Simulation summary

At the DFT (r2SCAN) level, LaMg₆Sc (space group P4/mmm) shows an interband ε2 at 0.5 eV of 77, an interband ε2 at 0.75 eV of 51, an interband ε2 at 1 eV of 28, an interband ε2 at 1.25 eV of 21, an interband ε2 at 1.5 eV of 20 and an interband ε2 at 2 eV of 15.